- ZrFeRhGa in F-43m, at 9 GPa: r²SCAN lowest optical phonon frequency at Γ (imaginary shown as negative) 207.9 cm^-1
- MgBe2H6 in P21: r2SCANh H$_{2}$ removal energy averaged over the entire H$_{2}$ content 0.47 eV per molecule, total mass fraction releasable as H$_{2}$ 12.50 %
- SrS2 in I4/mcm, Se on S's site: r2SCAN with HSE06 band edges zero-phonon line for hole capture in charge state -1 1.96 eV, Franck–Condon relaxation energy on hole trapping by the -1 charge state 1.09 eV, ⟨ħω⟩ (h⁺ capture, initial q = -1) 25 meV, lower bound on the Huang–Rhys factor S for hole capture in charge state -1 43.9, classical hole capture barrier from the configuration coordinate diagram (initial charge -1) 0.17 eV, PL band maximum ħω_max for radiative capture of a VBM hole in charge state -1 0.87 eV
- Hf(CN$_{2}$)$_{2}$ in Pbcn: HSE calculated E$_{g}$ 3.9 eV
- YF$_{3}$(010) [Pnma] covered by Pd$_{2}$B(010) [Pnnm], fit 2: r2SCAN+rVV10 (remark: this method failed a lab check: work of separation) W$_{sep}$ 0.429 J/m^2
- HgInAsSe in R3m, Se-on-As antisite (Se$_{\mathrm{As}}$), optimal growth conditions for forming the defect: r2SCAN+rVV10 with HSE06 band edges (remark: Its formation energy is below zero at every Fermi level, so either the crystal takes up this defect in bulk, or a competing phase that would limit it isn't listed) defect formation energy at the valence band maximum (q = +1) -0.36 eV, defect formation energy at the valence band maximum (q = 0) -0.16 eV
- C$_{20}$H$_{12}$CuN$_{2}$O$_{4}$ in C2/c: r2SCAN+rVV10 shifted to the HSE06 gap refractive index n (λ → ∞) 1.77, optical dielectric constant 3.15, real refractive index (589 nm) 1.83, birefringence Δn at long wavelengths 0.264, birefringence Δn at 589 nm 0.293, reciprocal dispersive power 18
- AuInO$_{2}$ in R$\bar{3}$m: r²SCAN calculated E$_{g}$ (direct) 1.38 eV
- Ba3SrMg4 in P4/mmm, +1.5% uniaxial strain along [001]: r²SCAN DOS within ~0.2 eV of E$_{F}$ 0.835 states/eV per atom, uniaxial normal stress (compression negative) 0.134 GPa
- Au$_{5}$In$_{2}$ in C2/c: r²SCAN formation energy from the elements -0.1 eV atom⁻¹
- CuAlSiSe$_{4}$ in I$\bar{4}$, p-type transport: HSE06+SOC Seebeck coefficient S at T = 900 K and doping concentration 1e+18 cm⁻³ 809 μV K⁻¹, Seebeck coefficient S at T = 900 K and doping concentration 1e+19 cm⁻³ 610 μV K⁻¹, Seebeck coefficient S at T = 900 K and doping concentration 1e+20 cm⁻³ 412 μV K⁻¹, Seebeck coefficient S at T = 900 K and doping concentration 1e+21 cm⁻³ 215 μV K⁻¹
- AgMg2F5 in Cmcm: r²SCAN per-axis rms displacement of Ag atoms from equilibrium at 298 K 0.128 Å, per-axis rms displacement of Mg atoms from equilibrium at 298 K 0.088 Å, per-axis rms displacement of F atoms from equilibrium at 298 K 0.111 Å
- orthorhombic Ni3AuN in Cmmm, no. 65: r²SCAN L* 72, a* 3, b* 2, chroma C* 4
- Ba$_{4}$RhCuZn$_{2}$ in P$\bar{6}$m2: r2SCAN+rVV10 unscreened Drude plasma frequency ħω_p 2.30 eV, LSPR quality factor −ε′/ε″ (λ = 633 nm) 0.45, percentage of solar radiation absorbed by an opaque slab 43 %, light transmittance τ$_{v}$ of a 10 nm layer 40 %, hyperbolic bandwidth 0.00 eV
- CsLa$_{2}$CuSe$_{4}$ in Cmcm, 300 K: r2SCAN+rVV10 phonon frequency below which 50% of the heat is carried 35 cm^-1, phonon frequency below which 90% of the heat is carried 86 cm^-1
- CmPd$_{2}$ in Fd$\bar{3}$m: GGA-PBEsol (remark: not the ground state) lowest optical phonon frequency at Γ (imaginary shown as negative) 19.07 cm^-1